Task: estimate the r2SCAN result for the (100) facet of PtCa2O4 (space group Pbam) (top layer O, then O and Ca).
Answer: height of occupied surface states above the valence-band maximum (VBM) 0.49 eV, unoccupied surface-state position below the conduction band edge 0.17 eV and scalar surface stress ½ Tr f (positive if tensile) -0.7 N/m

Q: What does r2SCAN give for the (031) facet of TlF3 (space group Pnma) (top layer 0.5 F (out of 2 F), then half a plane of F, 0.5 F (out of 2 F), half a plane of Tl, half a plane of Tl, 1.5 F (out of 2 F), half a plane of F, F, 1.5 F (out of 2 F) and Tl)?
A: The height of occupied surface states above the valence-band maximum (VBM) is 0.65 eV and the scalar surface stress ½ Tr f (positive if tensile) is 0.3 N/m.

Q: What does r2SCAN give for the (100) facet of Al3O3N (space group Pnma) (top layer half a plane of Al2O2, then AlON)?
A: The height of occupied surface states above the valence-band maximum (VBM) is 1.07 eV, the unoccupied surface-state position below the conduction band edge is 1.68 eV and the scalar surface stress ½ Tr f (positive if tensile) is 0.6 N/m.

Q: What does r2SCAN give for the (100) facet of CdBeSi2P4 (space group I-4) (top layer 2 P, then BeCdSi2)?
A: The height of occupied surface states above the valence-band maximum (VBM) is 0.32 eV and the scalar surface stress ½ Tr f (positive if tensile) is 1.4 N/m.

Q: What does r2SCAN give for the (110) facet of Nb2MgO4 (space group Pbcm) (top layer 2 Nb, then 3 O)?
A: The height of occupied surface states above the valence-band maximum (VBM) is 0.21 eV, the unoccupied surface-state position below the conduction band edge is 1.07 eV and the scalar surface stress ½ Tr f (positive if tensile) is 2.6 N/m.

Task: estimate the r²SCAN+rVV10 result for the (10-1) facet of C6H3Li2N3O7 (space group P2_1) (top layer H (out of LiH), then H (out of NH), CO (out of LiCO2N), CH, half a plane of O, LiON (out of LiCO2N), C, O, N (out of NH), CON, Li (out of LiH) and O).
Answer: height of occupied surface states above the valence-band maximum (VBM) 0.12 eV, unoccupied surface-state position below the conduction band edge 0.49 eV and scalar surface stress ½ Tr f (positive if tensile) -0.1 N/m

Task: estimate the r2SCAN result for the (010) facet of MgBF5 (space group C2/c) (top layer 2 F, then B).
Answer: height of occupied surface states above the valence-band maximum (VBM) 0.71 eV and scalar surface stress ½ Tr f (positive if tensile) 0.5 N/m

Q: What does r2SCAN give for the (11-1) facet of KDyC2O6 (space group C2/c) (top layer O (out of CO2), then CO (out of CO2) and K) (remark: 4f levels left out)?
A: The height of occupied surface states above the valence-band maximum (VBM) is 0.92 eV and the scalar surface stress ½ Tr f (positive if tensile) is 0.4 N/m.

Task: estimate the r2SCAN result for the (010) facet of cobaltite (CoAsS) (top layer S, then Co).
Answer: height of occupied surface states above the valence-band maximum (VBM) 0.21 eV, unoccupied surface-state position below the conduction band edge 0.13 eV and scalar surface stress ½ Tr f (positive if tensile) 0.2 N/m

Task: estimate the r2SCAN result for the (100) facet of B-Nb2O5 (space group C2/c) (top layer O, then Nb).
Answer: height of occupied surface states above the valence-band maximum (VBM) 1.38 eV and scalar surface stress ½ Tr f (positive if tensile) 1.1 N/m

Task: estimate the r²SCAN+U result for the (10-11) surface of CoAs2O6 (space group P-31m) (ending in half a plane of Co over O).
Answer: height of occupied surface states above the valence-band maximum (VBM) 0.39 eV and scalar surface stress ½ Tr f (positive if tensile) -0.9 N/m

Task: estimate the r2SCAN result for the (110) facet of BeCsAsO4 (space group Pna2_1) (top layer half a plane of O, then 2 Cs).
Answer: height of occupied surface states above the valence-band maximum (VBM) 0.78 eV, unoccupied surface-state position below the conduction band edge 0.12 eV and scalar surface stress ½ Tr f (positive if tensile) 0.3 N/m

Q: What does r2SCAN give for the (001) facet of CsSO3F (space group P2_1/c) (top layer OF, then 2 O)?
A: The height of occupied surface states above the valence-band maximum (VBM) is 0.11 eV and the scalar surface stress ½ Tr f (positive if tensile) is 0.1 N/m.

Q: What does r²SCAN+rVV10 give for the (30-2) facet of PbTl2GeS4 (space group P2_1/c) (top layer S (out of TlPbGeS3), then half a plane of TlS, Tl0.5Pb0.5Ge0.5S0.5 (out of TlPbGeS3), Tl0.5Pb0.5Ge0.5S2.5 (out of TlPbGeS3), half a plane of TlS, TlS, TlPbGeS2 (out of TlPbGeS3) and TlPbGeS3)?
A: The height of occupied surface states above the valence-band maximum (VBM) is 0.10 eV and the scalar surface stress ½ Tr f (positive if tensile) is 0.2 N/m.

Q: What does r²SCAN+rVV10 give for the (001) facet of ordered BaTe0.2Se0.8 (space group Immm) (top layer half a plane of BaTe, then Se)?
A: The height of occupied surface states above the valence-band maximum (VBM) is 0.28 eV and the scalar surface stress ½ Tr f (positive if tensile) is 0.4 N/m.

Q: What does r2SCAN give for the (101) facet of SmSeO3Cl (space group Pnma) (top layer O, then Se) (remark: 4f levels left out)?
A: The height of occupied surface states above the valence-band maximum (VBM) is 0.75 eV and the scalar surface stress ½ Tr f (positive if tensile) is 0.6 N/m.

Task: estimate the r²SCAN+rVV10 result for the (10-11) facet of Ca2BaSe3 (space group P-3m1) (top layer half a plane of Se, then Ca, Se and Ba).
Answer: height of occupied surface states above the valence-band maximum (VBM) 0.25 eV and scalar surface stress ½ Tr f (positive if tensile) 0.2 N/m

Q: What does r2SCAN give for the (001) facet of MoYN3 (space group C2/c) (top layer N, then 2 N)?
A: The height of occupied surface states above the valence-band maximum (VBM) is 0.40 eV and the scalar surface stress ½ Tr f (positive if tensile) is 3.7 N/m.

Task: estimate the r²SCAN+U result for the (100) facet of beta-FeBiO3 (space group Pnma) (top layer 2 O, then Bi).
Answer: height of occupied surface states above the valence-band maximum (VBM) 0.22 eV and scalar surface stress ½ Tr f (positive if tensile) 1.9 N/m

Q: What does r²SCAN+U give for the (110) facet of CrNiO4 (space group Cmcm) (top layer O, then Cr and 2 O)?
A: The height of occupied surface states above the valence-band maximum (VBM) is 0.60 eV and the scalar surface stress ½ Tr f (positive if tensile) is 0.4 N/m.

Task: estimate the r²SCAN+U+rVV10 result for the (100) facet of C3H9Cl3MnN2O2 (space group Pca2_1) (top layer H, then H).
Answer: height of occupied surface states above the valence-band maximum (VBM) 0.11 eV and scalar surface stress ½ Tr f (positive if tensile) 0.1 N/m

Task: estimate the r2SCAN result for the (10-1) facet of Na2Ba2B10O19H2 (space group C2) (top layer OH (out of BOH), then O, BaBO2, B, B (out of BOH) and BO2).
Answer: height of occupied surface states above the valence-band maximum (VBM) 0.70 eV, unoccupied surface-state position below the conduction band edge 0.48 eV and scalar surface stress ½ Tr f (positive if tensile) 0.6 N/m

Task: estimate the r2SCAN result for the (110) surface of spinel ZnIn2O4 (space group Fd-3m) (ending in half a plane of InO2 over ZnInO2).
Answer: height of occupied surface states above the valence-band maximum (VBM) 0.85 eV and scalar surface stress ½ Tr f (positive if tensile) -0.4 N/m

Task: estimate the r2SCAN result for the (010) facet of NbCa7Si4O17F (space group Pc) (top layer half a plane of O, then O, 2 O (out of 3 O), half a plane of O and Si).
Answer: height of occupied surface states above the valence-band maximum (VBM) 1.36 eV and scalar surface stress ½ Tr f (positive if tensile) -0.6 N/m

Q: What does r²SCAN+rVV10 give for the (110) facet of AlGaZnTe4 (space group I-4) (top layer half a plane of GaTe2, then Te)?
A: The height of occupied surface states above the valence-band maximum (VBM) is 0.40 eV and the scalar surface stress ½ Tr f (positive if tensile) is 0.3 N/m.

Q: What does r²SCAN+U give for the (100) facet of WV2O6 (space group P4_2/mnm) (top layer 3 O, then V2W)?
A: The height of occupied surface states above the valence-band maximum (VBM) is 0.29 eV and the scalar surface stress ½ Tr f (positive if tensile) is 0.5 N/m.

Q: What does r2SCAN give for the (2-10) surface of Li2CuW2O8 (space group P-1) (ending in O (out of CuO4) over Li (out of LiO2), 2 O (out of LiO2), W, CuO3 (out of CuO4) and W)?
A: The height of occupied surface states above the valence-band maximum (VBM) is 0.17 eV, the unoccupied surface-state position below the conduction band edge is 0.46 eV and the scalar surface stress ½ Tr f (positive if tensile) is 0.7 N/m.

Q: What does r2SCAN give for the (110) facet of Ta2O5 (space group Pmmn) (top layer O, then TaO)?
A: The height of occupied surface states above the valence-band maximum (VBM) is 0.23 eV and the scalar surface stress ½ Tr f (positive if tensile) is 4.1 N/m.

Task: estimate the r2SCAN result for the (21-31) surface of La6MoO12 (space group R-3) (ending in O over O and 2 O).
Answer: height of occupied surface states above the valence-band maximum (VBM) 0.28 eV and scalar surface stress ½ Tr f (positive if tensile) 1.3 N/m

Q: What does r2SCAN give for the (11-26) facet of TaLiF6 (space group R-3) (top layer F, then 2 F)?
A: The height of occupied surface states above the valence-band maximum (VBM) is 0.48 eV and the scalar surface stress ½ Tr f (positive if tensile) is 0.1 N/m.

Q: What does r2SCAN give for the (10-11) facet of Ta2ZnSr3O9 (space group P-3m1) (top layer half a plane of ZnO2, then SrO)?
A: The height of occupied surface states above the valence-band maximum (VBM) is 0.32 eV, the unoccupied surface-state position below the conduction band edge is 0.39 eV and the scalar surface stress ½ Tr f (positive if tensile) is 0.2 N/m.

Task: estimate the r²SCAN+U result for the (10-12) facet of CrLaTeO6 (space group P-31c) (top layer 2 O, then 2 O and CrTe).
Answer: height of occupied surface states above the valence-band maximum (VBM) 1.14 eV, unoccupied surface-state position below the conduction band edge 1.05 eV and scalar surface stress ½ Tr f (positive if tensile) 1.0 N/m